DFT results

We ran PET-OMAD-S (machine-learned potential) on ruthenium monosilicide in P6_3/mmc and found that its volume of the conventional unit cell (Z = 2) is 55.52 Å³ and its volume per atom is 13.88 Å³.

When the potassium hafnium hydride K2HfH6 in P-62m is calculated with optB86b-vdW, the unit-cell volume (Z = 1) is 111.6 Å³.